First-principles data

r2SCAN+U predicts that Ce1 Cl6 In2 Tl1 (space group R3, No. 146) has an E_above_hull of 54 meV atom⁻¹ and a ρ of 3.83 g/cm³.
r2SCAN gives Sc2WN4 (space group I4/mmm) a ρ of 7.00 g/cm³, a cohesive energy of 6.30 eV per atom and a N(E_F) of 0.14 per eV per atom.
r2SCAN gives Cr1 O8 Pa2 Tl1 (space group Cmmm, No. 65) a Cr-projected spin moment magnitude from a calculation with spin-orbit coupling of 2.44 μB.
r2SCAN+rVV10 with HSE06 band edges gives a Ta(110)/LiYF4(112) (scheelite type) stack an n-type SBH of 3.54 eV.
r2SCAN gives Cu2 F8 Pa1 (space group I-42m, No. 121) a volume of 12.8 Å^3/atom.
r2SCAN predicts that a (21-34) slab of O6 Sc1 Y3 (space group R-3, No. 148) (remark: on (21−34), next to O and Y) has a r2SCAN activation energy for H2 dissociation from the gas phase of 0.11 eV, a ΔE‡_diss(H2*, r²SCAN) of 0.25 eV, a r2SCAN saddle-point energy for H2 dissociation of 0.11 eV and an E_ads(dissociated H2, adjacent fragments, r2SCAN) of -0.51 eV.
r2SCAN+rVV10 with HSE06 band edges gives the 1T-TaS2/1L α-In2Se3 (tetrahedral In down) contact (remark: this method failed a lab check: a barrier's change between two contacts, against spectra) an n-type SBH of 1.157 eV and a p-type SBH of 0.38 eV.
derived from AMSET without the carriers' screening of phonons (r2SCAN's bands fitted to HSE06's, with spin-orbit coupling), and from the phonons' Boltzmann equation (r2SCAN+rVV10) gives CsGaS2-mC16 a ZT_max (p-type, T = 600 K, κ_ph scaled from 300 K) of 0.137.
TPSSh gives Cd6 Se5 Te3 Zn2 (space group P3m1, No. 156) a calculated direct gap E_g,dir of 0.816 eV.
GW (G0W0 from PBE) predicts that carbon diselenide (space group Pa-3, No. 205) has a calculated bandgap of 4.28 eV.
r2SCAN predicts that Ca1 Cs2 O7 Ta2 (space group I4/mmm, No. 139) has a m_n* parallel to the (001) plane of 0.32 m_0.
r2SCAN gives Am1 H8 K1 N4 (space group C2/c, No. 15) a conduction-band density-of-states effective mass of 3.4 m_0, an effective density of states for electrons at T = 300 K of 1.6e+20 per cm³, an energy separation to the next conduction band of the same spin of 0.10 eV, a spin splitting between the conduction band edges of 0.99 eV, a hole effective mass of 9.8 m_0 and a m_dh* of 5.2 m_0.
r2SCAN+rVV10 predicts that Ge1 Ni2 O6 (space group C2/m, No. 12) (in the unit cell of Pd2GeO6) has a calculated bandgap of 1.00 eV.
HSE12 predicts that Cs2KCuF6 double perovskite (biaxial ε_∥ = -0.8%, (111) plane) has a volume of 18.0 Å^3/atom.
HSE06 gives a boron substitutional neighboring a selenium substitutional in diamond cubic silicon (space group Fd-3m, No. 227) a pair binding energy for E_F at the VBM (isolated defects minus complex) of 0.72 eV, a pair binding energy for E_F at midgap (isolated defects minus complex) of 0.68 eV, a pair binding energy for E_F at the CBM (isolated defects minus complex) of 0.14 eV and a pair binding energy for neutral defects (isolated defects minus complex) of 1.28 eV.
CHGNet 0.3.0 (machine-learned potential) predicts that Mn3V2O8 (space group P-1) has a Hill-averaged shear modulus G_H of 9.97 GPa, a modulus of elasticity (Hill average) of 27.04 GPa, a Poisson's ratio from the Hill-averaged bulk and shear moduli of 0.355, a v_L (polycrystal) of 3.494 km s⁻¹, an aggregate shear-wave velocity V_S of 1.654 km s⁻¹ and a θ_D from the mean sound velocity of 230.8 K.